Pd2Ni, (001) film, about 12 Å thick ({110} on the underlying cubic axes); PBEsol+DMFT; electronic heat capacity coefficient γ 30.84 mJ/(mol K²)
CoNiSi (space group P4/nmm), in the unit cell of RuCoSi; PBEsol+DMFT; electronic heat capacity coefficient γ 12.669 mJ/(mol K²)
TiSc$_2$Mg$_2$ (space group I4/mmm); PBEsol+DMFT; electronic heat capacity coefficient γ 11.170 mJ/(mol K²)
Pt5NiCu4 (space group P4/mmm); PBEsol+DMFT; electronic heat capacity coefficient γ 41.16 mJ/(mol K²)
MnTi$_6$P$_2$ (10$\bar{1}$0) surface (space group P$\bar{6}$2m), film thickness 11.7 Å; PBEsol+DMFT; electronic heat capacity coefficient γ 41.679 mJ/(mol K²)
VPd2Ag (space group P4/mmm); PBEsol+DMFT; electronic heat capacity coefficient γ 12.644 mJ/(mol K²)
Ni$_3$Rh$_4$ (space group Cm); PBEsol+DMFT; electronic heat capacity coefficient γ 50.799 mJ/(mol K²)
ordered V$_2$Ge$_{0.5}$Si$_{0.5}$N (11$\bar{2}$0) surface (space group P$\bar{6}$m2), film thickness 4.4 Å; PBEsol+DMFT; electronic heat capacity coefficient γ 13.656 mJ/(mol K²)
Sn2V2STe7 (space group P3m1); PBEsol+DMFT; electronic heat capacity coefficient γ 44.72 mJ/(mol K²)
FeC$_2$ (space group Pnnm), in the unit cell of FeN$_2$; PBEsol+DMFT; electronic heat capacity coefficient γ 11.676 mJ/(mol K²)
FeLa$_3$Mg (space group Pm$\bar{3}$m); PBEsol+DMFT; electronic heat capacity coefficient γ 14.360 mJ/(mol K²)
Mn$_4$WHf (space group F$\bar{4}$3m); PBEsol+DMFT; electronic heat capacity coefficient γ 35.088 mJ/(mol K²)
LaCoSi2 (space group Cmcm); PBEsol+DMFT; electronic heat capacity coefficient γ 12.756 mJ/(mol K²)
ZnAuNiY (space group R3m), +0.75% (0001) biaxial strain; PBEsol+DMFT; electronic heat capacity coefficient γ 6.020 mJ/(mol K²)
Fe5Si7 (space group I4mm), -2% biaxial strain in the (001) plane; PBEsol+DMFT; electronic heat capacity coefficient γ 47.14 mJ/(mol K²)
Al$_3$CoY$_3$Si$_2$ (space group P$\bar{6}$2m), strained +4.5% in shear between [0001] and [1$\bar{1}$00]; PBEsol+DMFT; electronic heat capacity coefficient γ 7.281 mJ/(mol K²)
Ti$_2$ZrTe$_6$ (space group P$\bar{3}$1m); PBEsol+DMFT; electronic heat capacity coefficient γ 9.774 mJ/(mol K²)
Al$_3$Cu$_8$CoTi$_4$ (space group P4/mmm), -1.6% (001) biaxial strain; PBEsol+DMFT; electronic heat capacity coefficient γ 58.34 mJ/(mol K²)
WVS2Se2 (space group No. 187); PBEsol+DMFT; electronic heat capacity coefficient γ 13.614 mJ/(mol K²)
ZrTiZnGa (space group I-4m2); PBEsol+DMFT; electronic heat capacity coefficient γ 8.872 mJ/(mol K²)
ZnTi$_4$ (space group I4/mmm), -1.2% (100) biaxial strain; PBEsol+DMFT; electronic heat capacity coefficient γ 17.945 mJ/(mol K²)
Mo$_4$W$_3$ (space group Fmm2), under uniaxial strain of +1.6% in the [001] direction; PBEsol+DMFT; electronic heat capacity coefficient γ 9.807 mJ/(mol K²)
Hf2ZrNbN4 (space group Pmmm); PBEsol+DMFT; electronic heat capacity coefficient γ 6.624 mJ/(mol K²)
Fe$_2$WV$_2$ (space group R$\bar{3}$m); PBEsol+DMFT; electronic heat capacity coefficient γ 60.85 mJ/(mol K²)
Mo5NbRh2 (space group P-4m2), on the lattice of Ta5NbRh2; PBEsol+DMFT; electronic heat capacity coefficient γ 29.704 mJ/(mol K²)
Ni$_2$Co (space group C2/m); PBEsol+DMFT; electronic heat capacity coefficient γ 61.35 mJ/(mol K²)
Co$_3$RuY$_2$ (space group R$\bar{3}$m); PBEsol+DMFT; electronic heat capacity coefficient γ 33.900 mJ/(mol K²)
PdNiSi (space group P4/nmm); PBEsol+DMFT; electronic heat capacity coefficient γ 3.195 mJ/(mol K²)
PtCu$_2$Ni$_3$ (space group C2/m); PBEsol+DMFT; electronic heat capacity coefficient γ 57.714 mJ/(mol K²)
CoPtSe4 (space group C2/m); PBEsol+DMFT; electronic heat capacity coefficient γ 5.712 mJ/(mol K²)
MoPO5 (space group C2/c, No. 15), P = 6 GPa; PBEsol+DMFT; electronic heat capacity coefficient γ 28.196 mJ/(mol K²)
CoRhAu (space group P4/nmm); PBEsol+DMFT; electronic heat capacity coefficient γ 23.703 mJ/(mol K²)